Simulation summary

Crystal	Symmetry	System	Method	Remark	Result
nickel monotelluride	-	ultrathin sheet	HSE06+D3(BJ)	doubtful: it includes the strain energy of another functional's geometry	formation energy 0.04 eV per atom
CdFeO8S2	C2/m	-	r2SCAN+U	-	field gradient Vzz (Cd) 4.87 ×10²¹ V/m²; field gradient's asymmetry (Cd) 0.94; field gradient Vzz (Fe) 17.3 ×10²¹ V/m²; field gradient's asymmetry (Fe) 0.40; field gradient Vzz (S) -0.72 ×10²¹ V/m²; field gradient's asymmetry (S) 0.97
a-Hf0.57La0.23Sr0.11Si0.09Ox	-	-	r2SCAN+rVV10	a learned potential made the glass; this method failed its lab check; its conductivities tend to be low	Allen-Feldman thermal conductivity (100 K) 0.383 W/(m K); Allen-Feldman thermal conductivity (150 K) 0.508 W/(m K); Allen-Feldman thermal conductivity (200 K) 0.599 W/(m K); Allen-Feldman thermal conductivity (250 K) 0.664 W/(m K); Allen-Feldman thermal conductivity (400 K) 0.765 W/(m K); Allen-Feldman thermal conductivity (500 K) 0.796 W/(m K)
Fr2(OH)Br	P21/m	-	r2SCAN+rVV10	-	electron mass (at 6° from the normal to the bc plane) 0.31 m_e; electron mass (along b) 0.32 m_e; electron mass (at 6° from c) 0.33 m_e
(13-1) CaGeN surface	C2/m	-	r²SCAN	-	surface ionization energy 2.92 eV
Cr2GaW	P4/mmm	-	r²SCAN	-	nearest neighbours (W–Cr) 2.60 Å; nearest neighbours (Cr–Ga) 2.63 Å
Ag4Mg5Na6O20Si5	Pc	-	HSE06	-	calculated band gap 3.63 eV
C6H13ClN2	Cmc2_1	-	r2SCAN+rVV10	-	elastic constant (C44) 11.6 GPa; elastic constant (C55) 5.3 GPa; elastic constant (C66) 5.9 GPa
O6SYb2	C2/c	-	r2SCAN shifted to the HSE06 gap	-	refractive index at 589 nm (perpendicular to the bc plane) 1.79; refractive index at 589 nm (along c) 1.89; refractive index at 589 nm (along b) 1.90
AlLa3O6	Cmc2_1	-	HSE06	-	calculated band gap 5.80 eV
CuTe2Zn	I-42d	-	HSE06	-	calculated band gap 0.00 eV
AgO4PdRh	Imma	-	r²SCAN	-	highest polar longitudinal frequency 609 cm-1
4H-carborundum	-	Ru_i diffusion, charge state 0	RPA+ on HSE06's orbitals	this method missed its lab check	migration barrier (within the (0 0 1) plane) 1.73 eV
zirconium disilicide	Cmcm	+3% uniaxial strain along [100], other dimensions held	HSE06	-	lowest optical phonon at the zone centre (negative if imaginary) 145.5 cm⁻¹
Ce2O4PuSe	P4/mmm	-	r2SCAN+U	-	nearest neighbours (Ce–O) 2.31 Å; nearest neighbours (Pu–O) 2.38 Å; nearest neighbours (Ce–Se) 3.38 Å
a-Sn0.8In0.12W0.08Ox	-	-	r2SCAN+rVV10	a learned potential made the glass	Cahill-Pohl minimum thermal conductivity at 300 K 0.93 W/(m K); Cahill-Pohl minimum thermal conductivity at high temperature 1.0 W/(m K); longitudinal speed of sound 5.04 km/s; transverse speed of sound 2.60 km/s